{"formula": "RbAgC2", "sg": "P42/mmc", "xc": "r2SCAN", "mean electron mass [electron masses]": 0.41}
{"formula": "CsRbK2Ca4Sb4", "sg": "No. 107", "xc": "vdW-DF2", "mean electron mass [electron masses]": 0.21}
{"formula": "ZnCdAl2Br8", "sg": "No. 1", "xc": "optB88-vdW", "mean electron mass [electron masses]": 0.57}
{"formula": "Ra2NpN3", "sg": "Cmme", "xc": "r2SCAN", "mean electron mass [electron masses]": 2.50}